PbY2F8 (C2/m) by r2SCAN+rVV10 => volume of the conventional unit cell (Z = 2) 291.1 Å³, volume per atom 13.23 Å³
orthorhombic dibarium silicate by RPBE => unit cell volume (28 atoms) 480.2 Å³, volume per atom 17.15 Å³